DFT results

W5Mo3 (#123) was studied in r2SCAN, where its unscreened free-carrier plasma energy ħω_p equals 7.37 eV, its lowest unscreened intraband plasma energy over electric-field directions equals 7.20 eV, its lowest plasmon energy ħω_pl equals 10.48 eV, its opaque-surface solar absorptance α_sol equals 37 %, its VLT (10 nm film) equals 16 % and its hyperbolic window width equals 0.00 eV.